DFT results

## tetragonal Ir1 Mg1 Y2 (P4/mmm)
r2SCAN results
Vzz at the Y nucleus: 2.20 ×10²¹ V/m²
asymmetry parameter η of the Y EFG tensor: 0.00
Vzz at the Mg nucleus: 0.43 ×10²¹ V/m²
asymmetry parameter η of the Mg EFG tensor: 0.00
magnitude of the Mg quadrupole coupling constant: 2.06 MHz
position of the highest-frequency peak in the magnesium NQR spectrum: 0.617 MHz

## monoclinic Nb2 S4 Ti1 (C2/m)
r2SCAN results
calculated density: 4.87 g/cm^3

## monoclinic Al1 In1 Te3 (Cc), F(Te), Wyckoff site 4a, x = 0.39, y = 0.43, z = 0.65
r²SCAN+rVV10 with HSE06 band edges results
(0/+) defect level above the top of the valence band: 0.60 eV
(0/+) defect level below the bottom of the conduction band: 1.00 eV
(-/0) defect level above the top of the valence band: 0.62 eV
(-/0) defect level below the bottom of the conduction band: 0.99 eV

## orthorhombic Hf1 Mo1 N2 (Pnma)
r2SCAN results
unscreened Drude plasma frequency ħω_p: 3.10 eV
lowest principal unscreened plasma frequency: 2.55 eV
energy of the lowest plasmon mode: 15.34 eV
opaque-surface solar absorptance α_sol: 55 %
daylight transmittance of a 10 nm film: 27 %
width of the hyperbolic frequency range: 0.00 eV

## tetragonal As4 Be1 Ge2 Mg1 (I-4), constrained to the MgBeSi2As4 lattice
TM results
calculated E_gap: 0.85 eV

## monoclinic Ga8 Pd4 Y1 (C2/m), V(Ga)[0] (14-fold site), 26-atom supercell, referenced to the pure elements
HSE06 results
remark: doubtful: it includes the strain energy of another functional's geometry
defect formation energy: 1.14 eV

## cubic Ba2 Ni1 O6 W1 (Fm-3m)
AM05 results
Ni spin moment: 1.52 Bohr magnetons
lab value: ordered moment = 2.3 μB (perovskite, for Ni, neutron diffraction)

## tetragonal Pt4 Ru1 Sc5 (P4/mmm)
r2SCAN results
ρλ along the worst axis: 11.3 ×10⁻¹⁶ Ω m²

## tetragonal Fe2 Pd1 Pt5 (I4/mmm)
PBEsol results
remark: not the ground state
isotropic aggregate VS: 2.289 km s⁻¹
elastic Debye temperature θD: 315.1 K

## rhombohedral Ce1 P2 Y1 (R-3m)
r2SCAN results
ρλ along the worst axis: 59.1 ×10⁻¹⁶ Ω m²
transport spin polarization Pt: -52 %

## RbK2Au3As2 (R-3m)
HSE06 results
calculated min. direct gap: 1.44 eV
calculated electronic band gap Eg with SOC included: 1.17 eV
calculated smallest direct gap including spin–orbit coupling (SOC): 1.17 eV

## CuMgSnS4 (Imma), 119Sn Mössbauer spectrum
r2SCAN results
δ(Sn) relative to CaSnO3 or SnO2: 1.23 mm/s
tin quadrupole splitting Δ: 0.56 mm/s
Vzz at the Sn nucleus: -6.68 ×10²¹ V/m²
asymmetry parameter η of the Sn EFG tensor: 0.18

## (001)-oriented orthorhombic C1 N2 O1 Sn2 surface (Pccn), terminated by a half layer of O over N
r2SCAN results
out-of-plane displacement of outer oxygen atoms (positive away from the slab centre): 0.01 Å

## rhombohedral Al2 La2 Se1 (R-3m)
r²SCAN+rVV10 results
ρλ along the worst axis: 31.0 ×10⁻¹⁶ Ω m²

## rhombohedral ordered Zr0.75Ti0.25N (R-3m)
r2SCAN results
absorptive part of the interband relative permittivity at 3 eV: 1.1
absorptive part of the interband relative permittivity at 5 eV: 5.3

## ZrMn3CoCu (R3m)
r2SCAN results
remark: doubtful: it relaxed to a cell whose proportions differ from the given one's by over 8%
volume: 14.6 A^3/atom